SrMnFeP2 in I-4m2, no. 119 by r²SCAN → ωp 1.38 eV, Fermi-surface rms average of vF 2.21 ×10⁵ m/s, λ × ρ0 59.3 ×10⁻¹⁶ Ω m², lowest Drude plasma frequency 1.36 eV, ħω_p (max) 1.39 eV, ρλ product along the best axis 55.8 ×10⁻¹⁶ Ω m²
Y2Co2Ge2C in C2/m, no. 12 by r²SCAN → ωp 2.83 eV, Fermi-surface rms average of vF 3.21 ×10⁵ m/s, λ × ρ0 20.6 ×10⁻¹⁶ Ω m², lowest Drude plasma frequency 2.07 eV, ħω_p (max) 3.41 eV, ρλ product along the best axis 14.4 ×10⁻¹⁶ Ω m²
ScTiGe in I4/mmm, no. 139 by r²SCAN → ωp 2.81 eV, Fermi-surface rms average of vF 3.39 ×10⁵ m/s, λ × ρ0 22.2 ×10⁻¹⁶ Ω m², lowest Drude plasma frequency 2.37 eV, ħω_p (max) 3.01 eV, ρλ product along the best axis 19.1 ×10⁻¹⁶ Ω m²
Ba2Au2Al in C2/m, no. 12 by r²SCAN → ωp 2.52 eV, Fermi-surface rms average of vF 3.54 ×10⁵ m/s, λ × ρ0 30.5 ×10⁻¹⁶ Ω m², lowest Drude plasma frequency 1.62 eV, ħω_p (max) 2.96 eV, ρλ product along the best axis 24.4 ×10⁻¹⁶ Ω m²
TiNbCAs in P-6m2 by r²SCAN → ωp 2.25 eV, Fermi-surface rms average of vF 3.37 ×10⁵ m/s, λ × ρ0 37.9 ×10⁻¹⁶ Ω m², lowest Drude plasma frequency 2.11 eV, ħω_p (max) 2.32 eV, ρλ product along the best axis 35.5 ×10⁻¹⁶ Ω m²
Sc4Ni2PtCu in R-3m, no. 166 by r²SCAN → ωp 4.38 eV, Fermi-surface rms average of vF 4.73 ×10⁵ m/s, λ × ρ0 12.9 ×10⁻¹⁶ Ω m², lowest Drude plasma frequency 4.32 eV, ħω_p (max) 4.49 eV, ρλ product along the best axis 12.5 ×10⁻¹⁶ Ω m²
AgGa6Sn in P-1 by r²SCAN → ωp 8.32 eV, Fermi-surface rms average of vF 12.2 ×10⁵ m/s, λ × ρ0 9.19 ×10⁻¹⁶ Ω m², lowest Drude plasma frequency 7.35 eV, ħω_p (max) 9.08 eV, ρλ product along the best axis 7.94 ×10⁻¹⁶ Ω m²
Zr4NbC5 in I4/mmm by r²SCAN → ωp 4.28 eV, Fermi-surface rms average of vF 6.59 ×10⁵ m/s, λ × ρ0 18.0 ×10⁻¹⁶ Ω m², lowest Drude plasma frequency 4.17 eV, ħω_p (max) 4.50 eV, ρλ product along the best axis 16.8 ×10⁻¹⁶ Ω m²
Hf2Ti2C3 in C2/m, no. 12 by r²SCAN → ωp 3.56 eV, Fermi-surface rms average of vF 4.32 ×10⁵ m/s, λ × ρ0 17.2 ×10⁻¹⁶ Ω m², lowest Drude plasma frequency 2.26 eV, ħω_p (max) 4.55 eV, ρλ product along the best axis 11.1 ×10⁻¹⁶ Ω m²
MnFe3Si8 in P4/mmm, no. 123 by r²SCAN → ωp 2.07 eV, Fermi-surface rms average of vF 2.55 ×10⁵ m/s, λ × ρ0 38.6 ×10⁻¹⁶ Ω m², lowest Drude plasma frequency 1.71 eV, ħω_p (max) 2.23 eV, ρλ product along the best axis 33.3 ×10⁻¹⁶ Ω m²
Cs3Pb4F12 in Im-3m, no. 229 by r²SCAN → ωp 2.00 eV, Fermi-surface rms average of vF 4.76 ×10⁵ m/s, λ × ρ0 62.9 ×10⁻¹⁶ Ω m²
Y2CuZn3 in Pmm2, no. 25 by r²SCAN → ωp 4.87 eV, Fermi-surface rms average of vF 5.01 ×10⁵ m/s, λ × ρ0 11.4 ×10⁻¹⁶ Ω m², lowest Drude plasma frequency 4.48 eV, ħω_p (max) 5.58 eV, ρλ product along the best axis 8.43 ×10⁻¹⁶ Ω m²
Ta2Fe3Si in P6_3/mmc, no. 194 by r²SCAN → ωp 2.42 eV, Fermi-surface rms average of vF 1.68 ×10⁵ m/s, λ × ρ0 15.2 ×10⁻¹⁶ Ω m², lowest Drude plasma frequency 2.20 eV, ħω_p (max) 2.81 eV, ρλ product along the best axis 12.3 ×10⁻¹⁶ Ω m²
Sc5ZrAg4 in P4/mmm by r²SCAN → ωp 3.70 eV, Fermi-surface rms average of vF 3.68 ×10⁵ m/s, λ × ρ0 14.0 ×10⁻¹⁶ Ω m², lowest Drude plasma frequency 2.55 eV, ħω_p (max) 4.16 eV, ρλ product along the best axis 11.5 ×10⁻¹⁶ Ω m²
Mg4Pd5Pt4 in I4/m by r²SCAN → ωp 3.42 eV, Fermi-surface rms average of vF 3.72 ×10⁵ m/s, λ × ρ0 17.7 ×10⁻¹⁶ Ω m², lowest Drude plasma frequency 3.29 eV, ħω_p (max) 3.66 eV, ρλ product along the best axis 14.0 ×10⁻¹⁶ Ω m²
Ba2AgZnSn2 in P-6m2 by r²SCAN → ωp 2.88 eV, Fermi-surface rms average of vF 5.50 ×10⁵ m/s, λ × ρ0 36.8 ×10⁻¹⁶ Ω m², lowest Drude plasma frequency 0.34 eV, ħω_p (max) 3.52 eV, ρλ product along the best axis 24.8 ×10⁻¹⁶ Ω m²
Y4In5Ga2 in P2/m, no. 10 by r²SCAN → ωp 3.61 eV, Fermi-surface rms average of vF 4.94 ×10⁵ m/s, λ × ρ0 19.6 ×10⁻¹⁶ Ω m², lowest Drude plasma frequency 2.50 eV, ħω_p (max) 4.70 eV, ρλ product along the best axis 12.0 ×10⁻¹⁶ Ω m²
Sr2RhCuAl4 in Amm2 by r²SCAN → ωp 3.78 eV, Fermi-surface rms average of vF 5.30 ×10⁵ m/s, λ × ρ0 19.5 ×10⁻¹⁶ Ω m², lowest Drude plasma frequency 3.15 eV, ħω_p (max) 4.34 eV, ρλ product along the best axis 15.5 ×10⁻¹⁶ Ω m²
Na3Cr2PaTe6 in C2/m, no. 12 by r2SCAN+rVV10 → ωp 1.20 eV, Fermi-surface rms average of vF 2.39 ×10⁵ m/s, λ × ρ0 86.6 ×10⁻¹⁶ Ω m², lowest Drude plasma frequency 0.40 eV, ħω_p (max) 1.48 eV, ρλ product along the best axis 57.9 ×10⁻¹⁶ Ω m²
MnPt7Sb2 in I4/mmm, no. 139 by r²SCAN → ωp 4.17 eV, Fermi-surface rms average of vF 5.07 ×10⁵ m/s, λ × ρ0 15.9 ×10⁻¹⁶ Ω m², lowest Drude plasma frequency 3.95 eV, ħω_p (max) 4.28 eV, ρλ product along the best axis 15.4 ×10⁻¹⁶ Ω m²
CaTi2Rh2 in I4/mmm, no. 139 by r²SCAN → ωp 2.93 eV, Fermi-surface rms average of vF 2.71 ×10⁵ m/s, λ × ρ0 17.4 ×10⁻¹⁶ Ω m², lowest Drude plasma frequency 2.93 eV, ħω_p (max) 2.94 eV, ρλ product along the best axis 16.7 ×10⁻¹⁶ Ω m²
Sr2RuRhGe2 in P-4m2, no. 115 by r²SCAN → ωp 2.86 eV, Fermi-surface rms average of vF 3.63 ×10⁵ m/s, λ × ρ0 22.3 ×10⁻¹⁶ Ω m², lowest Drude plasma frequency 2.80 eV, ħω_p (max) 2.97 eV, ρλ product along the best axis 21.2 ×10⁻¹⁶ Ω m²
Y5Ni2Te in I4/mcm by r²SCAN → ωp 2.05 eV, Fermi-surface rms average of vF 2.35 ×10⁵ m/s, λ × ρ0 29.1 ×10⁻¹⁶ Ω m²
Ca2InBi2 in P6_3/mmc, no. 194 by r2SCAN+rVV10 → ωp 3.71 eV, Fermi-surface rms average of vF 6.16 ×10⁵ m/s, λ × ρ0 26.5 ×10⁻¹⁶ Ω m², lowest Drude plasma frequency 3.20 eV, ħω_p (max) 3.94 eV, ρλ product along the best axis 26.2 ×10⁻¹⁶ Ω m²